Computed values

formula & symmetry & case & method & result \\
\hline
Rh3Ni2Cu & P3m1 & - & PBEsol & E$_f$ 0.09 eV/atom \\
LiSr3RuO6 & R-3c & (11-20) surface, ending in 2 Sr over 2 O & r2SCAN & outward displacement of the outermost Sr atoms relative to the slab centre -0.20 Å \\